According to MS-B86bl, NbMn4In [F-43m] (remark: doubtful) has a cell volume V of 321.1 Å³ and a number of atoms in the cell of 24.
According to r²SCANh, Mg8SnGe7As12P4 [P1] has a unit-cell volume of 773.1 Å³ and a number of atoms in the cell of 32.